Simulation summary

PBEsol+DMFT predicts that 1T-Te2Ti (+4.5% shear strain between [1-100] and [11-20]) has an electronic heat capacity coefficient γ of 3.792 mJ/(mol K²).